Calculated properties

When Ba3NbF10 (space group Cmcm) is calculated with DFT (r2SCAN), the electron density-of-states effective mass is 5.2 m_e, the effective conduction band density of states (300 K) is 3e+20 per cm³, the energy separation to the next conduction band of the same spin is 0.00 eV, the energy separation to the opposite-spin conduction band minimum is 0.30 eV, the effective hole mass for density of states calculations is 20 m_e and the effective valence band density of states (300 K) is 2.2e+21 per cm³.
When FeMo2Ti8 (space group C2/m) is calculated with DFT (r2SCAN), the magnetic moment on the molybdenum atom is -0.25 Bohr magnetons and the magnetic moment on the iron atom is -1.26 Bohr magnetons.
We ran DD-RSH-CAM on Cl on O's site in CaH2P2O7 (space group C2/c) (site 8f at 0.19 0.17 0.17) and found that its (+/-) transition level above the valence band is 6.52 eV and its (+/-) transition level below the conduction band is 4.17 eV.
We ran DFT (r2SCAN) on magnesium hexafluorosilicate (MgSiF6) (space group R-3) and found that its bulk modulus divided by modulus of rigidity is 0.73, its longitudinal acoustic velocity is 5.47 km s⁻¹, its speed of sound (transverse waves) is 3.81 km s⁻¹, its average speed of sound is 4.14 km s⁻¹, its Debye characteristic temperature is 550 K and its κL,min is 1.5 W/(m K).
We ran DFT (r2SCAN) on Au2Pd9Sn (space group P4/mmm) and found that its DOS at EF with SOC is 0.79 per eV per atom.
We ran r²SCAN+rVV10 on KNa3Se6U2 (space group C2/m) and found that its cohesive energy (E_coh) is 4.21 eV per atom, its mass density is 5.40 g/cm3 and its formation energy E_f calculated with spin–orbit coupling (SOC) is -1.496 eV per atom.
We ran r²SCAN+rVV10 on Bi2Zr (space group C2/m) and found that its plasma energy is 2.58 eV, its Fermi-surface rms average of vF is 4.83 ×10⁵ m/s, its product of resistivity and mean free path is 38.0 ×10⁻¹⁶ Ω m², its ħω_p,min is 2.20 eV, its ωp,max is 3.20 eV and its product of resistivity and electron mean free path along the most favourable axis is 26.5 ×10⁻¹⁶ Ω m².
When Ni3S4Si (space group C2) is calculated with DFT (r2SCAN), the largest on-site spin moment (sphere-integrated) is 0.99 Bohr magnetons.